Simulation summary

compound  space group  functional  remark  NbN–TaN mixing energy (Pm3̄m endmembers as reference) [meV/atom]
Ta₅NbN₆  I4/mmm  r2SCAN+SOC  doubtful: the cell and its end members may not have kept one structure  -1.669